First-principles data

optB88-vdW gives Cs2AlGaF8 (space group I4/mmm) a unit cell volume of 383.6 Å³ and a number of formula units Z of 2.
PET-OMat-S (machine-learned potential) gives thortveitite-type Mn2P2O7 (remark: not the ground state) a unit cell volume (Z = 2) of 262.3 Å³ and a volume per atom of 11.92 Å³.